Simulation summary

Task: estimate the rVV10 result for C20H18N4 (P-1).
Answer: cell volume (Z = 1) 390.9 Å³ and volume per atom 9.308 Å³

Task: estimate the MACE-MPA-0 (machine-learned potential) result for TiVO$_4$ (Pnc2).
Answer: cell volume (Z = 2) 125.6 Å³ and volume per atom 10.47 Å³

Q: What does r²SCAN give for MnNi$_5$ (Cmmm)?
A: The conventional cell volume is 131.5 Å³, the number of formula units Z is 2 and the volume per atom is 10.96 Å³.

Task: estimate the SevenNet-0 (machine-learned potential) result for Ba$_2$GdTaO$_6$ (Fm-3m).
Answer: volume of the conventional unit cell 635.0 Å³, number of atoms in the cell 40 and volume per atom 15.87 Å³

Task: estimate the PET-OMAD-S (machine-learned potential) result for K2TeOF4 (Cmcm).
Answer: volume of the unit cell 588.1 Å³ and number of atoms in the cell 32

Q: What does r²SCAN give for ordered Hf$_{2.5}$Ti$_{0.5}$In$_2$ (P4/mmm)?
A: The volume of the conventional unit cell is 211.3 Å³ and the number of atoms in the cell is 10.

Q: What does SevenNet-0 (machine-learned potential) give for Sr$_2$IrO$_3$ (Immm)?
A: The unit cell volume is 186.8 Å³, the number of formula units Z is 2 and the volume per atom is 15.57 Å³.

Task: estimate the GGA-PBE result for LuFe$_6$Ga$_6$ (Immm).
Answer: conventional cell volume (Z = 2) 366.1 Å³

Q: What does GGA-PBEsol give for ordered Hg$_{0.5}$Mg$_{0.5}$Se (R3m)?
A: The unit cell volume (hexagonal axes, 12 atoms) is 330.5 Å³ and the volume per atom is 27.54 Å³.

Q: What does r2SCAN+rVV10 give for gadolinium aluminum garnet (Gd$_3$Al$_5$O$_{12}$)?
A: The cell volume V is 1762 Å³ and the number of atoms in the cell is 160.

Task: estimate the r²SCAN result for Fe$_{13}$Zn$_3$ (Pm-3m).
Answer: unit cell volume 191.8 Å³, number of atoms in the cell 16 and volume per atom 11.99 Å³

Task: estimate the r2SCAN+rVV10 result for U$_2$PN (P6$_3$/mmc).
Answer: cell volume V 146.5 Å³ and number of formula units Z 2

Task: estimate the r²SCAN result for RuCu$_3$Si$_3$ (R3).
Answer: unit cell volume (hexagonal axes) 279.7 Å³ and number of formula units Z 3

Task: estimate the r²SCAN result for Cs$_3$TaO$_3$(O$_2$) (Cm).
Answer: volume of the conventional unit cell (Z = 2) 420.7 Å³

Q: What does r2SCANh give for Li5Zr5Os4AlSn5 (I-4)?
A: The cell volume (40 atoms) is 688.4 Å³.

Q: What does HSE give for AlGa$_3$P$_2$AsSb (Pmm2)?
A: The conventional cell volume is 183.8 Å³ and the number of formula units Z is 1.

Q: What does r2SCAN+D4 give for Li2AgPSe2S2 (Fmm2)?
A: The cell volume V (32 atoms) is 676.1 Å³.

Task: estimate the GGA-PBEsol result for PtCoSi$_2$ (Pmn2$_1$).
Answer: unit-cell volume 106.0 Å³ and number of atoms in the cell 8

Q: What does GGA-PBE give for SrMnPb2 (I4/mmm) (remark: not the ground state)?
A: The cell volume (Z = 4) is 485.3 Å³.

Task: estimate the r²SCAN result for LaFeTeO$_6$ (P-31c).
Answer: unit-cell volume (18 atoms) 244.6 Å³

Q: What does SCAN give for 1T-CrTe2 (P-3m1)?
A: The volume of the conventional unit cell (Z = 1) is 78.90 Å³.

Task: estimate the r²SCAN result for Ni$_2$PtAl (P4/mmm).
Answer: cell volume V (Z = 1) 49.28 Å³

Task: estimate the SevenNet-0 (machine-learned potential) result for ScBiAlInO6 (R3).
Answer: conventional cell volume (hexagonal axes) 409.3 Å³ and number of atoms in the cell 30

Task: estimate the Stillinger-Weber (force field) result for Cd3ZnTe4 (I-42m).
Answer: unit cell volume 520.1 Å³ and number of formula units Z 2

Task: estimate the HSE result for BaRuAsO$_6$ (P312) (remark: not the ground state).
Answer: unit cell volume 127.8 Å³ and number of atoms in the cell 9

Q: What does SevenNet-0 (machine-learned potential) give for Mg$_3$CdO$_4$ (Pm-3m)?
A: The cell volume is 87.99 Å³ and the number of formula units Z is 1.

Q: What does MACE-MPA-0 (machine-learned potential) give for W (Fm-3m)?
A: The volume of the unit cell is 67.39 Å³, the number of atoms in the cell is 4 and the volume per atom is 16.85 Å³.

Q: What does r2SCAN+U give for LiY$_2$CrO$_6$ (P2$_1$/c)?
A: The unit cell volume is 213.6 Å³, the number of formula units Z is 2 and the volume per atom is 10.68 Å³.

Q: What does rev-vdW-DF2 give for Hf$_2$S$_3$ (R-3m)?
A: The cell volume (hexagonal axes, 15 atoms) is 293.8 Å³.

Q: What does r2SCAN+D3(BJ) give for SiO$_2$ (Fd-3m)?
A: The cell volume is 410.9 Å³ and the number of formula units Z is 8.

Task: estimate the r²SCAN result for ScPdCu (Cmcm).
Answer: conventional cell volume (12 atoms) 195.4 Å³ and volume per atom 16.29 Å³

Q: What does GGA-PBEsol give for MgHf$_4$In$_5$ (P4/mmm)?
A: The conventional cell volume (10 atoms) is 210.4 Å³.